Computed values

formula	symmetry	theory	result
ZrPdSn	#216	DFT-HSE06	unit cell volume 254.5 Å³; number of formula units Z 4
KSe3	#5	r²SCAN+rVV10	unit cell volume (Z = 4) 486.2 Å³; volume per atom 30.39 Å³
scheelite-type BaWO4	#88	DFT-HSE06	conventional cell volume 407.3 Å³; number of atoms in the cell 24
AuZnAl	F-43m	DFT-PBE	unit cell volume (Z = 4) 225.1 Å³
cotunnite-type CaH2	-	DFT-r2SCAN	conventional cell volume (Z = 4) 141.5 Å³; volume per atom 11.79 Å³
TbNiBi	#216	DFT-r2SCAN	unit cell volume 268.1 Å³; number of atoms in the cell 12
MgLaCuGa2	#119	SOGGA11	volume of the conventional unit cell 214.7 Å³; number of formula units Z 2
Ti12FeCo3	#12	DFT-PBEsol	cell volume V (Z = 2) 457.5 Å³; volume per atom 14.30 Å³